First-principles data

* MoSe4Ta in P-6m2: r²SCAN+rVV10 imaginary part of the dielectric constant due to interband transitions at 0.5 eV 2.7, imaginary part of the dielectric constant due to interband transitions at 0.75 eV 0.73, imaginary part of the dielectric constant due to interband transitions at 1 eV 0.65, imaginary part of the dielectric constant due to interband transitions at 1.25 eV 3.4, imaginary part of the dielectric constant due to interband transitions at 1.5 eV 5.1, imaginary part of the dielectric constant due to interband transitions at 2 eV 5.5